Simulation summary

Formula; Space group; System; Functional; Remark; Result
Ti(0001)/ML phosphorene; -; -; r²SCAN+rVV10; the sheet didn't stay whole; "unrelaxed separation energy per unit area 5.610 J m⁻²; vertical distance between the monolayer and the surface 1.742 Å; WF of the contact 4.571 eV; change in vacuum level upon adsorption of the 2D material -0.116 eV"
PtTe2; P-3m1; at 600 K; r²SCAN+rVV10; -; "median group velocity vg of the heat carriers in the direction of maximum thermal conductivity 1.6 km/s; median phonon scattering time for heat-carrying modes in the direction of best heat conduction 9.8 ps"
C₁₂H₁₈IN; P2₁; -; r²SCAN+rVV10; -; V/N 9.6 Å³/atom
WCl₃Br; C2/m; at p = 1 GPa; r²SCAN+D3(BJ); -; V/N 23.3 Å³/atom